First-principles data

We ran r2SCAN+rVV10 on tetragonal AgCdGaTe3 (I-42d, No. 122) and found that its magnetic moment per formula unit is 0.00 μB.
We ran r2SCAN+U on maricite-type sodium nickel phosphate and found that its magnetic moment per formula unit is 0.00 μB.
We ran r²SCAN on hexagonal Li2Hg (P6/mmm, No. 191) and found that its magnetic moment per formula unit is 0.00 μB.
We ran r2SCAN+rVV10 on orthorhombic ScTeCl (Pmmn, No. 59) and found that its magnetic moment per formula unit is 0.00 μB.
When tetragonal KPdPS4 (P4_2/mnm, No. 136) is calculated with r2SCAN+rVV10, the magnetic moment per formula unit is 0.00 μB.
When orthorhombic Te2Se2O3 (P2_12_12_1, No. 19) is calculated with r2SCAN+rVV10, the magnetic moment per formula unit is 0.00 μB.
When tetragonal ZrSn2O6 (P4_2/mnm, No. 136) is calculated with r²SCAN, the magnetic moment per formula unit is 0.00 μB.
We ran LDA on Ba12Lu5Bi9O42 (C2/m) and found that its magnetic moment per formula unit is 0.00 μB.
We ran r2SCAN+rVV10 on rhombohedral silicon oxide phosphate (R-3, No. 148) and found that its magnetic moment per formula unit is 0.00 μB.
We ran r2SCAN+U on trigonal Rb3Pb2CoF9 (P-3m1, No. 164) and found that its magnetic moment per formula unit is 0.00 μB.
When CsRbCr2F8 (Pmmn) is calculated with PBE+U, the magnetic moment per formula unit is 0.00 μB.
We ran r²SCAN on AuZr15O32 (I-42m) and found that its magnetic moment per formula unit is 0.00 μB.